DFT results

r²SCAN+rVV10 gives tetragonal Ta$_2$Ni(101) on top of monoclinic TaSb$_2$(10$\bar{1}$) a work of interfacial separation of 2.82 J m⁻², a shortest interatomic distance across the interface of 2.47 Å and an interfacial contact potential of -0.43 eV.

r²SCAN+rVV10 gives tetragonal PtS(101) on top of cubic LiAlSi(110) a work of interfacial separation of 1.79 J m⁻², a shortest interatomic distance across the interface of 2.26 Å and an interface dipole potential of 1.11 eV.

r²SCAN+rVV10 gives the interface between Sc(0001) and TiAl-terminated Ti$_3$AlC(001) a work of separation (WoS) of 2.91 J m⁻², a W$_{ad}$ (capped at 2γ_metal) of 2.91 J m⁻², a contact angle of 20 ° and an interfacial separation of 2.36 Å.

r²SCAN+rVV10 gives P-4m2 InGaP2(100) [zincblende (110)] on Cm AlGa3N4(010) [wurtzite (11-20)] a work of interfacial separation of 1.33 J m⁻², a shortest interatomic distance across the interface of 1.76 Å and an interface dipole potential of 0.459 eV.